Simulation summary

Ti4RuPd [#123] by HSE06 → volume of the conventional unit cell (6 atoms) 92.38 Å³, volume per atom 15.40 Å³